Simulation summary

1. Zr2CuGe (P21/m): r2SCAN volume of the unit cell 146.6 Å³, number of formula units Z 2
2. Hf2CN (R-3m): optB88-vdW unit-cell volume (hexagonal axes) 145.3 Å³, number of formula units Z 3, volume per atom 12.11 Å³
3. CaPbHfTiO6 (P-42c, tetragonal): MACE-MPA-0 (machine-learned potential) unit cell volume (Z = 2) 257.4 Å³, volume per atom 12.87 Å³
4. Ti2CN (P4/mmm, tetragonal): r2SCAN cell volume V (Z = 1) 39.12 Å³, volume per atom 9.780 Å³
5. Bi3Sb (Pm, monoclinic): PET-OMat-S (machine-learned potential) volume of the unit cell 142.4 Å³, number of atoms in the cell 4
6. TiZr2MoN4 (P3m1, trigonal): r2SCAN (remark: doubtful) unit cell volume (Z = 1) 89.37 Å³
7. LiLaGeP2 (Pmmm, orthorhombic): PBE unit cell volume 98.02 Å³, number of atoms in the cell 5
8. ordered TaReS3Te0.5Se0.5 (Cm, monoclinic): PET-OMAD-S (machine-learned potential) volume of the conventional unit cell 470.8 Å³, number of atoms in the cell 24
9. chalcopyrite ZnSiP2 (I-42d, tetragonal): LDA cell volume V (Z = 4) 294.0 Å³, volume per atom 18.38 Å³
10. SrTiO3 (R3m): PBEsol+U (remark: doubtful) volume of the unit cell (hexagonal axes) 178.2 Å³, number of atoms in the cell 15, volume per atom 11.88 Å³
11. K2CdSiS3Te (Cm): PBEsol unit cell volume (Z = 2) 447.2 Å³, volume per atom 27.95 Å³
12. KPtO2 (P2/m, monoclinic): r2SCAN+rVV10 unit cell volume 112.7 Å³, number of atoms in the cell 8
13. Hf6N5 (C2/m, monoclinic): r2SCAN cell volume (22 atoms) 277.4 Å³, volume per atom 12.61 Å³
14. ordered K1.5Rb0.5GeAs2 (Cm, monoclinic): r2SCAN cell volume V (20 atoms) 633.2 Å³
15. CsCl-type ZrRu: r2SCAN unit-cell volume 34.71 Å³, number of atoms in the cell 2
16. Na2AgCr2O8 (C2/m, monoclinic): r2SCAN+U unit cell volume (26 atoms) 341.1 Å³
17. YGe2NbO8 (I-4): PBE volume of the conventional unit cell (Z = 2) 264.3 Å³
18. TiRhAs (F-43m): OFR2 unit cell volume (12 atoms) 198.8 Å³
19. ScSbSeTe2 (P21/m, monoclinic): PBE+D3(BJ) unit cell volume (Z = 2) 287.6 Å³, volume per atom 28.76 Å³
20. Ti2Pd3 (C2/m): HSE06 (remark: doubtful: it relaxed to a cell whose proportions differ from the given one's by over 8%) unit cell volume 152.2 Å³, number of formula units Z 2
21. RuNi4Al5 (P4/mmm, tetragonal): r2SCAN+rVV10 unit-cell volume (Z = 1) 120.2 Å³
22. TaCoSi (P42/mmc, tetragonal): PBEsol unit cell volume (Z = 2) 89.35 Å³
23. LuUO4 (R-3m, rhombohedral): r2SCAN+U cell volume (hexagonal axes) 225.4 Å³, number of atoms in the cell 18
24. CuAgZnGeS4 (I-4, tetragonal): PET-MAD-S 1.6 (machine-learned potential) cell volume (16 atoms) 319.7 Å³, volume per atom 19.98 Å³